DFT results

GW (G0W0@PBE) gives antifluorite dipotassium telluride (external pressure of 1.5 GPa) a theoretical E_gap of 3.94 eV.

HSE06 predicts that ZnSb2F12 (space group R-3) has a theoretical E_g (direct) of 6.59 eV.

r²SCAN+rVV10 predicts that PtInI7 (space group P-1) has a theoretical E_gap of 0.99 eV.

r2SCAN predicts that LuC8 (space group P6/mmm) has a shear modulus of 118 GPa and a Young's modulus of 296 GPa.

PBE+D3(BJ) predicts that TaScSe2Te2 (space group P3m1) has a D(E) averaged from about 0.2 eV below to about 0.2 eV above E_F of 0.653 states/eV per atom.

r2SCAN gives SrPbSiO3(SeO3) (space group Cm) a theoretical E_gap of 3.96 eV.

r2SCAN predicts that Li2O2 (space group Pnma) has a ΔE_f of -1.51 eV per atom. Experimentally, Li2O2 (P63/mmc) has a formation enthalpy of -151.2 kcal/mol (298 K).

PBEsol predicts that MgAl3 intermetallic (space group Cmmm) ((001) plane strained biaxially by +3%) has a largest Mg–ligand distance in the first coordination shell of 2.995 Å and an out-of-plane strain normal to (001) of -3.448 %.